Computed values

Ga4PAs2Sb in P-4m2 by PET-OMAD-S (machine-learned potential) → softest optical mode frequency at q = 0 (negative if unstable) 56.07 cm^-1, mean linear expansion coefficient α at 300 K 7.340 ×10⁻⁶ K⁻¹, heat-capacity-weighted average of the mode Grüneisen parameters at 300 K 0.837, isobaric heat capacity at 300 K 186.48 J/(mol K), absolute entropy at 298.15 K 267.36 J/(mol K)
CuPt-ordered Ga2PAs by PBEsol → softest optical mode frequency at q = 0 (negative if unstable) 66.57 cm^-1, mean linear expansion coefficient α at 300 K 5.901 ×10⁻⁶ K⁻¹, linear thermal expansion coefficient perpendicular to the c axis at 300 K 5.901 ×10⁻⁶ K⁻¹, c-axis coefficient of thermal expansion (CTE) at 300 K 5.902 ×10⁻⁶ K⁻¹, heat-capacity-weighted average of the mode Grüneisen parameters at 300 K 0.770, isobaric heat capacity at 300 K 90.72 J/(mol K); vs experiment: GaP0.5As0.5 (alloy, F-43m): linear thermal expansion coefficient 5.91 10⁻⁶/K (lattice constant measurements)